{"formula": "hexagonal close-packed ruthenium", "xc": "hybrid DFT (HSE06)", "conventional cell volume [Å³]": 26.43, "number of atoms in the cell": 2, "volume per atom [Å³]": 13.22}
{"formula": "LaGaO3", "sg": "Pm-3m", "xc": "DFT (PBE)", "unit cell volume [Å³]": 60.06, "number of atoms in the cell": 5}
{"formula": "primitive tetragonal erbium rhodium boride", "xc": "DFT (r2SCAN)", "conventional cell volume [Å³]": 207.2, "number of atoms in the cell": 18, "volume per atom [Å³]": 11.51}
{"formula": "monoclinic HfBr4 (hafnium tetrabromide)", "sg": "P2/c", "xc": "MACE-MPA-0+D3(BJ) (machine-learned potential)", "cell volume (Z = 2) [Å³]": 319.3}
{"formula": "orthorhombic Sr2AgSi", "sg": "Amm2", "xc": "MACE-MPA-0 (machine-learned potential)", "remark": "doubtful: it relaxed to a cell whose proportions differ from the given one's by over 8%", "unit cell volume [Å³]": 245.3, "number of formula units Z": 2}
{"formula": "monoclinic P2Te3", "sg": "C2/m", "xc": "r²SCAN+rVV10", "volume of the conventional unit cell (20 atoms) [Å³]": 556.6}
{"formula": "LiGeAs", "sg": "R3m", "xc": "DFT (PBEsol)", "conventional cell volume (hexagonal axes, 9 atoms) [Å³]": 177.8}
{"formula": "trigonal Pb5HgSe5Te", "sg": "P3m1", "xc": "DFT (PBEsol)", "unit cell volume (Z = 1) [Å³]": 417.7}
{"formula": "cubic Ce3Pd3Bi4", "sg": "I-43d", "xc": "revPBE", "cell volume V (Z = 4) [Å³]": 1042, "volume per atom [Å³]": 26.04}
{"formula": "1T-Sc2CCl2", "xc": "rev-vdW-DF2", "unit-cell volume (Z = 1) [Å³]": 89.95}
{"formula": "tetragonal SnZnO2", "sg": "P4mm", "xc": "DFT (LDA)", "cell volume V (Z = 1) [Å³]": 64.37}
{"formula": "B4N3Sb", "sg": "Imm2", "xc": "PBE+D3(BJ)", "unit cell volume (Z = 2) [Å³]": 213.5, "volume per atom [Å³]": 13.34}
{"formula": "triclinic Hf2Sn4Nb2O13", "sg": "P1", "xc": "r²SCANh", "volume of the unit cell [Å³]": 309.3, "number of atoms in the cell": 21, "volume per atom [Å³]": 14.73}
{"formula": "Ta5Nb3", "sg": "P4/mmm", "xc": "DFT (r2SCAN)", "conventional cell volume (8 atoms) [Å³]": 144.3}
{"formula": "triclinic Pd3In2MnO8", "sg": "P-1", "xc": "PBE+U", "volume of the conventional unit cell (14 atoms) [Å³]": 171.1, "volume per atom [Å³]": 12.22}
{"formula": "SnGe3", "sg": "R3m", "xc": "GFN1-xTB (tight binding)", "unit cell volume (hexagonal axes) [Å³]": 314.2, "number of formula units Z": 3}
{"formula": "orthorhombic SrAu2SnSe4", "sg": "I222", "xc": "HSE06+D3", "volume of the conventional unit cell [Å³]": 423.0, "number of formula units Z": 2}
{"formula": "tetragonal perovskite barium titanate", "xc": "SevenNet-0 (machine-learned potential)", "conventional cell volume [Å³]": 67.91, "number of formula units Z": 1, "volume per atom [Å³]": 13.58}
{"formula": "Pb2TiO4", "sg": "I4/mmm", "xc": "DFT (r2SCAN)", "volume of the unit cell [Å³]": 196.9, "number of formula units Z": 2}
{"formula": "triclinic Sr4Zn3HgAs4", "sg": "P1", "xc": "SOGGA11", "cell volume V (12 atoms) [Å³]": 333.7}
{"formula": "tetragonal Ti3Pt4As4", "sg": "I-42m", "xc": "DFT (r2SCAN)", "conventional cell volume [Å³]": 415.8, "number of atoms in the cell": 22}
{"formula": "hexagonal Ba3BiN", "sg": "P63/mmc", "xc": "r²SCAN+rVV10", "cell volume V (Z = 2) [Å³]": 335.8}
{"formula": "CaAuI", "sg": "P4/nmm", "xc": "optB86b-vdW", "cell volume (6 atoms) [Å³]": 166.7}
{"formula": "orthorhombic PbN3Br", "sg": "Pnma", "xc": "r²SCAN+rVV10", "cell volume [Å³]": 368.3, "number of formula units Z": 4, "volume per atom [Å³]": 18.42}